Simulation summary

Task: estimate the PBEsol+DMFT at 600 K with a fixed double counting, paramagnetic result for Mn2As (#129).
Answer: energy gap from paramagnetic DMFT 0.0 eV, largest instantaneous local magnetic moment along one axis from DMFT 3.82 μ_B and DMFT persistent local moment 3.70 μ_B

Q: What does DFT (PBEsol) give for Ba3GeS4O (#160)?
A: The E_form is -1.78 eV per atom.

Q: What does DFT (r2SCAN) give for Ir2LaB2C (#139)?
A: The partial DOS of La 5d states at EF per eV and La atom is 0.25, the partial DOS of La 4f states at EF per eV and La atom is 0.066, the partial DOS of Ir 5d states at EF per eV and Ir atom is 0.55, the partial DOS of B 2p states at EF per eV and B atom is 0.14 and the partial DOS of C 2p states at EF per eV and C atom is 0.40.

Task: estimate the r²SCAN with HSE06 band edges result for Si at the Ga position (SiGa) in ordered CuIn0.5Ga0.5O2 (#164).
Answer: E(0/+) - E_VBM 1.79 eV and E_CBM - E(0/+) 0.08 eV